Calculated properties

Formula & Symmetry & Case & Method & Result \\
\hline
orthorhombic NpZnCsSe$_3$ & Cmcm, #63 & - & r2SCAN+rVV10 & energy of formation -1.49 eV/atom \\
trigonal Cu$_2$Cd$_2$Ca$_3$As$_4$ & P$\bar{3}$m1, #164 & -0.75% biaxial strain parallel to (11$\bar{2}$0) & PBEsol & volume 20.8 Å³/atom \\